Simulation summary

With r²SCAN+rVV10, we obtain for BaCa2P2 (P-3m1) a molar heat capacity at constant volume at 50 K of 36.0 J/(mol K), a molar heat capacity at constant volume at 100 K of 77.5 J/(mol K), a molar heat capacity at constant volume at 200 K of 108.5 J/(mol K), a molar heat capacity at constant volume at 298 K of 117.0 J/(mol K), a molar heat capacity at constant volume at 600 K of 122.5 J/(mol K) and a molar heat capacity at constant volume at 1000 K of 124.0 J/(mol K).